trigonal Cu₂SiO₃ (P-3, No. 147) by r2SCAN → conventional cell volume 718.6 Å³, number of formula units Z 6, volume per atom 19.96 Å³
AuAs3O8 (C2/m) by MACE-MPA-0 (machine-learned potential) → cell volume V 363.3 Å³, number of atoms in the cell 24
triclinic CrPSe₃ (P-1, No. 2) by r²SCAN+rVV10 → volume of the unit cell 443.2 Å³, number of formula units Z 4
cubic Ce₃HfO₈ (Pm-3m, No. 221) by PBEsol → unit cell volume (Z = 1) 149.3 Å³
hexagonal NbCrSi (P-62m, No. 189) by r2SCAN → unit-cell volume 124.9 Å³, number of atoms in the cell 9
orthorhombic trihafnium tetranitride (Pnma, No. 62) by r2SCAN → unit cell volume 322.3 Å³, number of formula units Z 4
cubic CsSnBr3 (Pm-3m) by LDA → unit cell volume 184.1 Å³, number of atoms in the cell 5, volume per atom 36.82 Å³
CsBC7 (Pmmm) by r2SCAN → volume of the unit cell (Z = 2) 266.4 Å³
TiMoCo2Al4 (Pmm2) by MACE-MPA-0 (machine-learned potential) → unit cell volume 112.9 Å³, number of atoms in the cell 8
monoclinic C₁₀H₁₂F₆O₆ (P2₁/c, No. 14) by r²SCAN+rVV10 → unit cell volume 610.0 Å³, number of formula units Z 2
rhombohedral dilanthanum trisulfide (R-3c, No. 167) by PBEsol → volume of the unit cell (hexagonal axes, 30 atoms) 856.1 Å³
rhombohedral InGa₅BAs₇ (R3m, No. 160) by HISS → volume of the unit cell (hexagonal axes, 42 atoms) 919.5 Å³
rhombohedral VIr₂Si₃ (R3m, No. 160) by SevenNet-0 (machine-learned potential) → unit cell volume (hexagonal axes, 18 atoms) 284.9 Å³
orthorhombic TiMo₅Co₄Si₆ (Amm2, No. 38) by r2SCAN → cell volume 413.6 Å³, number of atoms in the cell 32
rhombohedral gallium monosulfide (R3m, No. 160) by PET-OMAD-S+D3(BJ) (machine-learned potential) → volume of the conventional unit cell (hexagonal axes) 241.7 Å³, number of formula units Z 6
monoclinic RuAl₃ (C2/c, No. 15) by PBEsol → volume of the unit cell (Z = 4) 238.0 Å³, volume per atom 14.87 Å³
tetragonal VReO₆ (I4, No. 79) by r2SCAN → unit-cell volume (Z = 2) 204.6 Å³
tetragonal TaMo₈ (I4/mmm, No. 139) by optPBE-vdW → conventional cell volume 290.7 Å³, number of atoms in the cell 18
tetragonal AgCuCdSiTe₄ (I-4, No. 82) by HSE06 → unit cell volume (Z = 2) 478.9 Å³, volume per atom 29.93 Å³
orthorhombic Ta₄VFe₅B₅ (Pmmn, No. 59) by PBE → conventional cell volume 323.1 Å³, number of formula units Z 2
tetragonal Co₅Ir₄ (I4/mmm, No. 139) by r2SCAN → unit-cell volume 224.5 Å³, number of formula units Z 2
Hg5ZnSe5Te (Pmm2) by GAM → conventional cell volume 390.3 Å³, number of formula units Z 1
tetragonal Sr₂CoH₅ (P4/nmm, No. 129) by PBE → conventional cell volume 208.2 Å³, number of formula units Z 2, volume per atom 13.01 Å³
C2H6P2S6 (P21/c) by r²SCAN+rVV10 → unit cell volume 502.1 Å³, number of formula units Z 2
orthorhombic InBPAs (Pmm2, No. 25) by r²SCAN+D4 → unit cell volume 75.43 Å³, number of atoms in the cell 4
cubic double perovskite Ba₂CaMoO₆ by PET-OMat-S (machine-learned potential) → cell volume (40 atoms) 609.1 Å³
orthorhombic Sr₂ZrSnO₆ (Pmm2, No. 25) by SevenNet-l3i5 (machine-learned potential) → cell volume (10 atoms) 143.8 Å³, volume per atom 14.38 Å³
triclinic Cs₈Mg₄Sb₃AsI₄ (P1, No. 1) by PET-OMAD-S (machine-learned potential) → unit-cell volume (Z = 1) 891.8 Å³
paraelectric barium aluminum oxide by r2SCAN → volume of the unit cell (Z = 2) 208.6 Å³
In4GaAl3N8 (Cm) by PET-MAD-S 1.6 (machine-learned potential) → unit-cell volume (32 atoms) 415.0 Å³, volume per atom 12.97 Å³
cubic TiAgCu₄ (F-43m, No. 216) by HSE12 → unit cell volume 323.1 Å³, number of formula units Z 4
FeNi (R-3m) by EAM (force field) → conventional cell volume (hexagonal axes, 6 atoms) 67.43 Å³, volume per atom 11.24 Å³